Calculated properties

Cl3HMn (P-1, No. 2) / r2SCAN+U+rVV10 / formation energy -1.19 eV/atom
KNbSe2 (P63/mmc, No. 194) / r2SCAN+rVV10 / formation energy -1.20 eV/atom
Cr3Cu2S8Ta (R-3m, No. 166) / SevenNet-0 (machine-learned potential) (remark: not the ground state) / formation energy -0.74 eV/atom
Hf4Ni3Zn (P4/mmm, No. 123) / mBEEF (remark: doubtful: it includes the strain energy of another functional's geometry) / formation energy -0.37 eV/atom